At the vdW-DF-cx level, Sn2Zn3S3Se2 in R3m (remark: doubtful: it includes the strain energy of another functional's geometry) shows an enthalpy of formation of -0.58 eV/atom. At the r²SCAN+U level, NaBa3FeO6 in R-3c shows an enthalpy of formation of -2.33 eV/atom. At the r²SCAN+SOC level, YScSe2 in R3m shows an enthalpy of formation of -1.93 eV/atom. At the r²SCAN level, MgFeGe in Pnma shows an enthalpy of formation of -0.10 eV/atom. According to SevenNet-0 (machine-learned potential), CaB2Te4 in Cccm has an enthalpy of formation of -0.31 eV/atom. According to r²SCAN, Cu3MnSe2S2 in C2 has an enthalpy of formation of -0.42 eV/atom. According to WC, ullmannite-type IrBiS (remark: doubtful: it includes the strain energy of another functional's geometry) has an enthalpy of formation of -0.31 eV/atom. At the r²SCAN level, CsV2As2 in I4/mmm shows an enthalpy of formation of -0.58 eV/atom. At the r²SCAN level, Gd3InO6 in Ia-3 shows an enthalpy of formation of -3.21 eV/atom. At the r²SCAN+rVV10 level, Tl2Ca3Cl8 in C2/m shows an enthalpy of formation of -2.29 eV/atom. At the LDA level, Be4CoAl in F-43m (remark: doubtful: it includes the strain energy of another functional's geometry) shows an enthalpy of formation of -0.38 eV/atom. According to r²SCAN, Gd3NSe3 in Pnma has an enthalpy of formation of -2.09 eV/atom. At the r²SCAN level, Sc4InN5 in C2/m shows an enthalpy of formation of -1.71 eV/atom. According to r²SCAN+rVV10, C4H5LiO2 in C2/c has an enthalpy of formation of -0.62 eV/atom. According to PBEsol, Sc4AgNi2Hg in R-3m has an enthalpy of formation of -0.39 eV/atom. At the r²SCAN level, BaMg4Cu in Pmma shows an enthalpy of formation of -0.06 eV/atom.